First-principles data

With AMSET without the carriers' screening of phonons (r2SCAN's bands fitted to HSE06's, with spin-orbit coupling), we obtain for columbite-type ZnV2O6 a ratio of POP to total scattering rate for electrons in the pristine crystal at T = 900 K of 99 %, a ratio of the maximum n-type power factor along the best axis to the worst-axis power factor at the same carrier concentration (AMSET, 900 K) of 2.4, a maximum n-type power factor along the best axis at 900 K (AMSET) of 1.7 μW/(cm K²), a σ (AMSET, ne = 10¹⁹ cm⁻³, T = 900 K) of 0.00 S/cm and an AMSET-calculated mobility at 900 K for an electron concentration of 10¹⁹ cm⁻³ of 0.0 cm²/(V s).